Calculated properties

Compound & Symmetry & System & Functional & Remark & Result & experiment \\
\hline
SnSb$_2$Te$_4$ & R-3m, rhombohedral & +2.4% biaxial strain in (0001), no Poisson relaxation & HSE & - & calculated band-gap energy 0.60 eV & - \\
tetragonal dysprosium niobate & - & point defect Mg$_{\mathrm{Dy}}$, growth conditions giving the lowest defect formation energy & r²SCAN with HSE06 band edges & - & defect formation energy at the valence band maximum (q = +2) 0.31 eV; defect formation energy at the valence band maximum (q = +1) 1.18 eV; defect formation energy at the valence band maximum (q = -1) 3.36 eV & - \\
LaRhTl & P-62m, hexagonal & - & r²SCAN & - & Fermi-level density of states 0.76 per eV per atom & - \\
FeIn$_2$O$_4$ & I4$_1$/amd, tetragonal & - & r²SCAN+U & - & EFG V$_{zz}$ (Fe) 20.1 ×10²¹ V/m²; η of the EFG at Fe 0.00; EFG V$_{zz}$ (In) -2.27 ×10²¹ V/m²; η of the EFG at In 0.83; In quadrupolar coupling magnitude 42.4 MHz; highest NQR transition frequency for In 6.65 MHz & - \\
InGa$_2$As$_3$ & Cc, monoclinic & point defect As$_{\mathrm{In}}$ & r²SCAN+rVV10 with HSE06 band edges & - & spectral width of the emission at room temperature (h⁺ capture, initial q = 0) 0.19 eV & - \\
GaB2NP2 & P3m1 & - & r²SCAN & without LO-TO splitting & highest Γ-point phonon frequency 906 1/cm & - \\
Ba$_4$Zn$_3$Ga$_5$ & P-6m2, hexagonal & (11-28) surface plane & r²SCAN & - & work function 2.87 eV & - \\
ferrous oxide & Ama2, orthorhombic & - & r²SCAN+U & - & volumetric mass density 5.04 g/cm³; energy relative to the most stable decomposition products 45 meV per atom & FeO (wuestite, Fm-3m): density = 6 g/cm³ \\
Ba$_2$TeF$_2$ & I4/mmm, tetragonal & (0 0 1) surface plane, top layer a half layer of Te, then Ba & r²SCAN+rVV10 & - & calculated surface gap 1.92 eV & - \\
germanium ditelluride & I-42d, tetragonal & - & r²SCAN+rVV10 & - & volume per atom 33.8 Å³/atom & - \\
Ag$_2$HgGeSe$_3$S & Cm, monoclinic & electrons as charge carriers & HSE06+SOC & - & maximum power factor per unit relaxation time (PF/τ) for Seebeck magnitudes ≥ 100 μV/K at 900 K 7.2 ×10¹⁰ W/(m K² s) & - \\
Sr$_2$CdIrO$_6$ & P2$_1$/c, monoclinic & - & HSE & - & calculated band-gap energy 2.04 eV & - \\
CsIn$_2$MoF$_8$ & P-1, triclinic & - & r²SCAN+U shifted to the HSE06 gap & - & energy at which direct absorption first reaches 1 per micrometre 3.81 eV; calculated absorption threshold measured from the band-gap energy 0.24 eV; energy at which direct absorption first reaches 10 per micrometre 4.52 eV; direct absorption coefficient at 589 nm 0.00 per μm; maximum theoretical PV efficiency for a 0.5-micrometer-thick absorber (direct absorption only) 0.5 % & - \\
Cd$_2$ZnWO$_6$ & P2$_1$/c, monoclinic & - & HSE & - & volume per atom 11.5 Å³/atom & - \\
NiHf$_2$S$_4$ & Cm, monoclinic & p-type carriers & r²SCAN+SOC & The undoped crystal's own electrons and holes change the coefficient by 10 μV/K or more up to 10¹⁸ per cm³ at 300 K, up to 10¹⁹ at 600 K and up to 10²⁰ at 900 K, and the second set's often at heavier doping and lower temperature too. Those values, of which some even have their sign reversed, hang on the gap, and on giving electrons and holes the same relaxation time. r2SCAN usually makes a gap too narrow. HSE06 gives these bands a gap of 0.88 eV & maximum power factor per unit relaxation time (PF/τ) for Seebeck magnitudes ≥ 100 μV/K at room temperature 3.0 ×10¹⁰ W/(m K² s); maximum power factor per unit relaxation time (PF/τ) for Seebeck magnitudes ≥ 100 μV/K at 600 K 16 ×10¹⁰ W/(m K² s) & - \\
LaSc(PO$_4$)$_2$ & P-3m1, trigonal & - & r²SCAN & - & electron density-of-states effective mass 2.9 m_0; N$_c$ at room temperature 1.2e+20 per cm³; energy of the next conduction band above the lowest one 0.26 eV; hole effective mass m$_p$* 2.2 m_0; density of states effective mass of holes 3.5 m_0; effective density of states for holes at room temperature 1.6e+20 per cm³ & - \\